According to r2SCAN, Hf2Pd2Cu2InAl [P-4m2] has a shear modulus of 45.8 GPa, a Young's modulus of 125 GPa, a Poisson ratio of 0.36, a density of 10.8 g/cm³, a hydrostatic bulk modulus of 153 GPa and a universal anisotropy index of 2.1. At the r2SCAN level, PtAu3 [R-3m] shows a shear modulus of 31.7 GPa, a Young's modulus of 89.8 GPa, a Poisson ratio of 0.42, a density of 19.3 g/cm³, a hydrostatic bulk modulus of 180 GPa and a universal anisotropy index of 1.3. According to r2SCAN, antifluorite K2O [Fm-3m] has a shear modulus of 14.8 GPa and a Young's modulus of 39 GPa. According to r2SCAN, LaCoRu2B2 [Cmmm] has a shear modulus of 103 GPa, a Young's modulus of 265 GPa, a Poisson ratio of 0.28, a density of 9.07 g/cm³, a hydrostatic bulk modulus of 204 GPa and a universal anisotropy index of 0.11. In experiments on Li7VN4 (fluorite superstructure, P-43n), the density is 2.33 g/cm³ (X-ray diffraction). At the r2SCAN level, lithium nitridovanadate [P42/nmc] shows a shear modulus of 68.6 GPa, a Young's modulus of 161 GPa, a Poisson ratio of 0.18, a density of 2.37 g/cm³, a hydrostatic bulk modulus of 83.2 GPa and a universal anisotropy index of 0.98. At the r2SCAN level, La2ZnGa [Fm-3m] shows a shear modulus of 26.1 GPa, a Young's modulus of 67.1 GPa, a Poisson ratio of 0.28, a density of 6.42 g/cm³, a hydrostatic bulk modulus of 51.7 GPa and a universal anisotropy index of 0.55. At the r2SCAN+U level, SrTi2Nb2O6 [P4/mmm] shows a shear modulus of 103 GPa and a Young's modulus of 263 GPa. According to r2SCAN, Ba3Ga3Si [Imm2] has a shear modulus of 20.2 GPa, a Young's modulus of 49.5 GPa, a Poisson ratio of 0.23, a density of 4.82 g/cm³, a hydrostatic bulk modulus of 29.7 GPa and a universal anisotropy index of 0.38. According to r2SCAN, Y8CoIr2 [C2/m] has a shear modulus of 21.9 GPa, a Young's modulus of 58.1 GPa, a Poisson ratio of 0.33, a density of 6.15 g/cm³, a hydrostatic bulk modulus of 56.4 GPa and a universal anisotropy index of 0.30. According to r2SCAN, HoCu2Ge2 [I4/mmm] has a shear modulus of 61.7 GPa, a Young's modulus of 157 GPa, a Poisson ratio of 0.27, a density of 8.82 g/cm³, a hydrostatic bulk modulus of 113 GPa and a universal anisotropy index of 0.09. At the r2SCAN level, Y4Ir4Ga [C2/m] shows a shear modulus of 36.4 GPa, a Young's modulus of 99.4 GPa, a Poisson ratio of 0.37, a density of 10.5 g/cm³, a hydrostatic bulk modulus of 123 GPa and a universal anisotropy index of 0.52. At the r2SCAN level, MgNi6Sn6 [P6/mmm] shows a shear modulus of 46.6 GPa, a Young's modulus of 124 GPa, a Poisson ratio of 0.33, a density of 8.58 g/cm³, a hydrostatic bulk modulus of 122 GPa and a universal anisotropy index of 0.69. According to r2SCAN, Ti2FeRh9 [P4/mmm] has a shear modulus of 136 GPa, a Young's modulus of 345 GPa, a Poisson ratio of 0.27, a density of 10.8 g/cm³, a hydrostatic bulk modulus of 250 GPa and a universal anisotropy index of 0.56. At the r2SCAN level, FeCo3Ge [Cmcm] shows a shear modulus of 97 GPa and a Young's modulus of 249 GPa. At the r2SCAN level, Mg4AuGa3 [P4/mmm] shows a shear modulus of 19.1 GPa, a Young's modulus of 52.1 GPa, a Poisson ratio of 0.36, a density of 5.73 g/cm³, a hydrostatic bulk modulus of 62.0 GPa and a universal anisotropy index of 4.3. At the r2SCAN+rVV10 level, CaPb4Te5 [I4/mmm] shows a shear modulus of 27 GPa and a Young's modulus of 67 GPa. According to r2SCAN, Mg2Pd3Ag [P4/mmm] has a shear modulus of 35.0 GPa, a Young's modulus of 95.3 GPa, a Poisson ratio of 0.36, a density of 8.37 g/cm³, a hydrostatic bulk modulus of 115 GPa and a universal anisotropy index of 6.7. At the r2SCAN level, Sc2Co21B6 [Fm-3m] shows a shear modulus of 85 GPa. At the r2SCAN level, Y2Si3O3N4 [P-421m] shows a shear modulus of 102 GPa, a Young's modulus of 255 GPa, a Poisson ratio of 0.25, a density of 4.30 g/cm³, a hydrostatic bulk modulus of 170 GPa and a universal anisotropy index of 0.14. At the r2SCAN level, ordered Zr1.5Ti0.5CSe [P3m1] shows a shear modulus of 112 GPa, a Young's modulus of 273 GPa, a Poisson ratio of 0.22, a density of 6.64 g/cm³, a hydrostatic bulk modulus of 160 GPa and a universal anisotropy index of 0.08. At the r2SCAN level, VSi15N32 [R-3] shows a shear modulus of 341 GPa and a Young's modulus of 769 GPa. According to r2SCAN+rVV10, Ba2MgIn2P4 [C2/m] has a shear modulus of 27.7 GPa, a Young's modulus of 70.4 GPa, a Poisson ratio of 0.27, a density of 4.71 g/cm³, a hydrostatic bulk modulus of 50.3 GPa and a universal anisotropy index of 0.68. At the r2SCAN level, BaIr2Zn [R3m] shows a shear modulus of 33.9 GPa, a Young's modulus of 90.6 GPa, a Poisson ratio of 0.33, a density of 10.3 g/cm³, a hydrostatic bulk modulus of 81.5 GPa and a universal anisotropy index of 7.1. At the r2SCAN level, Na2B2S5 [Pnma] shows a shear modulus of 7.5 GPa, a Young's modulus of 19.5 GPa, a Poisson ratio of 0.30, a density of 1.95 g/cm³, a hydrostatic bulk modulus of 15.9 GPa and a universal anisotropy index of 3.2.